Computed values

According to LDA (VWN), Ag₂AuIn (space group #123) (using the Pd₂AuIn cell parameters) has a DOS near E_F (about ±0.2 eV) of 0.267 states/eV per atom and a mean Fermi velocity ⟨v_F⟩ of 12.03 10⁵ m/s.
At the HISS level, ordered Hf₀.₅Ti₁.₅Cu (space group #99) shows a DOS near E_F (about ±0.2 eV) of 0.321 states/eV per atom.
At the HSE06 level, In₂Al₂NSb₃ (space group #160) shows a DOS near E_F (about ±0.2 eV) of 0.114 states/eV per atom.
According to optB88-vdW, V₂Te (space group #129) has a DOS near E_F (about ±0.2 eV) of 0.893 states/eV per atom.
According to PBEsol, a Ba₂Sr₃Ca₄(100) slab (space group #12) (8.3 Å thick layer) has a DOS near E_F (about ±0.2 eV) of 1.449 states/eV per atom.
At the HSE06 level, BaMg₂LaFe (space group #123) ((001) in-plane biaxial strain of +2%, no out-of-plane cell relaxation) shows a DOS near E_F (about ±0.2 eV) of 0.495 states/eV per atom.
According to HSE06, L12 TiAl₃ (space group #221) (ε_biax = +0.75% in the (001) plane) has a DOS near E_F (about ±0.2 eV) of 0.456 states/eV per atom and a mean Fermi velocity ⟨v_F⟩ of 6.427 10⁵ m/s.
At the HSE06 level, an Y₂NiAl₄Si₂(001) slab (space group #139) (9.5 Å thick layer) shows a DOS near E_F (about ±0.2 eV) of 0.538 states/eV per atom.